Simulation summary

[r2SCAN] Ba3CaRu2O9 (P63/mmc), interstitial Li: binding energy of a single interstitial Li atom = 1.09 eV, intercalation voltage for one added Li atom = 1.09 V, relaxation volume of one Li interstitial = 6.3 Å³, net cell magnetic moment change ΔM for one added Li atom = 1 μ_B